First-principles data

According to r2SCAN+D3(BJ), Mo3S2Se3Te (Cm) has a unit cell volume (18 atoms) of 367.5 Å³ and a volume per atom of 20.42 Å³. According to HSE, Ta2MoSi2 (P4/mbm) has a unit cell volume (10 atoms) of 151.1 Å³. According to PET-MAD-S 1.6+D3(BJ) (machine-learned potential), KIBr2 (P63/mmc) (remark: doubtful: it relaxed to a cell whose proportions differ from the given one's by over 8%) has a unit cell volume of 368.4 Å³, a number of atoms in the cell of 8 and a volume per atom of 46.05 Å³. According to LDA, Mg2InNbO6 (R3) has a unit cell volume (hexagonal axes) of 326.3 Å³, a number of formula units Z of 3 and a volume per atom of 10.88 Å³. According to HSE, MgO (P3m1) has a unit cell volume of 142.2 Å³ and a number of atoms in the cell of 12. At the HSE level, Na3Si3N5 (P-1) shows a unit cell volume of 260.9 Å³ and a number of atoms in the cell of 22. According to r²SCAN, AlB2 (P6/mmm) has a unit cell volume (3 atoms) of 25.34 Å³. At the r2SCAN+U+rVV10 level, CoBrCl (Pna21) shows a unit cell volume of 318.2 Å³, a number of formula units Z of 4 and a volume per atom of 26.52 Å³. At the r²SCAN level, LaC2 (C2/m) shows a unit cell volume (Z = 4) of 188.1 Å³. At the r2SCAN+rVV10 level, CrMnAsF (Pmmn) shows a unit cell volume of 343.0 Å³ and a number of atoms in the cell of 24. According to PET-OMat-S (machine-learned potential), WSi2C3 (P3m1) has a unit cell volume of 135.3 Å³ and a number of atoms in the cell of 12. According to r²SCAN, IrAs2 (Fm-3m) has a unit cell volume of 213.5 Å³ and a number of atoms in the cell of 12. According to HSE12, CaGa3Al4 (P4/mmm) has a unit cell volume of 157.9 Å³ and a number of atoms in the cell of 8. According to rVV10, CaBi2O4 (C2/m) has a unit cell volume of 485.6 Å³ and a number of atoms in the cell of 28. According to r²SCAN, NiAs-type FeS has a unit cell volume (4 atoms) of 60.00 Å³. At the optB86b-vdW level, Ga9Sb2IO20F4 (C2/m) shows a unit cell volume of 774.7 Å³ and a number of formula units Z of 2. According to r²SCAN, La4Mg3Ga (R-3m) has a unit cell volume (hexagonal axes, 24 atoms) of 721.7 Å³. At the EAM (force field) level, L12 NiPt3 (Pm-3m) (remark: not the ground state) shows a unit cell volume of 55.49 Å³, a number of formula units Z of 1 and a volume per atom of 13.87 Å³. According to r2SCAN+U+rVV10, KPb2CrBr8 (P2/m) has a unit cell volume of 396.2 Å³, a number of formula units Z of 1 and a volume per atom of 33.02 Å³. According to SevenNet-l3i5 (machine-learned potential), LuScSi2O7 (C2) has a unit cell volume of 269.0 Å³ and a number of formula units Z of 2. At the r2SCAN+rVV10 level, C8H9N3O2 (P-1) shows a unit cell volume (44 atoms) of 381.0 Å³. At the r²SCAN level, MnFe7 (I4/mmm) shows a unit cell volume (Z = 2) of 195.0 Å³. According to PBE+D3(BJ), In4Te2SeS (P3m1) has a unit cell volume of 247.5 Å³ and a number of formula units Z of 1. At the MACE-MPA-0 (machine-learned potential) level, Rb2MoOBr5 (I4mm) (remark: doubtful: it relaxed to a cell whose proportions differ from the given one's by over 8%) shows a unit cell volume (Z = 2) of 594.1 Å³. At the SevenNet-l3i5 (machine-learned potential) level, Zr3N4 (C2/m) shows a unit cell volume (14 atoms) of 194.2 Å³. According to rev-vdW-DF2, Mo2S2SeTe (P3m1) has a unit cell volume of 120.6 Å³ and a number of formula units Z of 1. According to SevenNet-0 (machine-learned potential), PbCaCd2O4 (P4/mmm) has a unit cell volume of 125.9 Å³ and a number of atoms in the cell of 8. At the SevenNet-l3i5 (machine-learned potential) level, MgCdZn2S4 (Amm2) shows a unit cell volume of 375.8 Å³ and a number of atoms in the cell of 16. According to r2SCANh, K2CdGeTeSeS2 (Cm) has a unit cell volume (16 atoms) of 450.2 Å³. According to GGA-PBEsol, PbCdSn2Se4 (C2/m) has a unit cell volume of 414.8 Å³ and a number of atoms in the cell of 16. According to PET-MAD-S 1.6 (machine-learned potential), PbCd2Zn3Se6 (Cm) has a unit cell volume (Z = 2) of 625.8 Å³. At the r²SCAN level, Ca3Hg (Pnma) shows a unit cell volume of 565.1 Å³ and a number of atoms in the cell of 16.